{"compound": "LiZnP", "space_group": "F-43m", "method": "r²SCAN", "distance to the convex hull [meV per atom]": 0.0, "cohesive energy Ec [eV/atom]": 2.80, "density [g cm⁻³]": 3.69}
{"compound": "SrPuO4", "space_group": "C2/m", "method": "r²SCAN", "distance to the convex hull [meV per atom]": 68, "cohesive energy Ec [eV/atom]": 5.68, "density [g cm⁻³]": 8.04, "formation enthalpy with spin-orbit coupling [eV/atom]": -3.021, "experiment": "SrPuO4 (rhombohedral, R-3m): density 7.72 g/cm³"}